DFT results

Calculations on Ba6IrPt [R-3] with r²SCAN+SOC yield an electronic density of states near the Fermi level (within about 0.2 eV) of 0.924 states/eV per atom.